Within r2SCAN shifted to the HSE06 gap, Sr5Ge2N6 (#15) is found to have a n(589 nm) at 4° from c of 2.32, a n (λ = 589 nm, E nearly ⊥ bc) of 2.36 and a nb(589 nm) of 2.38.